DFT results

* CaMgAg4 (space group F-43m): LDA cell volume (Z = 4) 458.8 Å³
* Ti5Bi (space group Cmmm): r2SCAN+rVV10 cell volume (12 atoms) 220.3 Å³
* RbZn4As3 (space group P4/mmm): r2SCAN cell volume (8 atoms) 178.7 Å³
* Ni2Sn3 (space group P-3m1): PET-OMat-S (machine-learned potential) cell volume (5 atoms) 97.26 Å³
* Pd2PtNi5 (space group Cmmm): r2SCAN cell volume 199.1 Å³, number of formula units Z 2
* Y2NiSi3 (space group P6/mmm): r2SCAN cell volume (12 atoms) 221.4 Å³
* SnSbO2Cl (space group Cmcm): PBEsol cell volume (20 atoms) 350.3 Å³, volume per atom 17.51 Å³
* Li2CrSi4O10 (space group P-1): r2SCAN+U+rVV10 cell volume (34 atoms) 389.0 Å³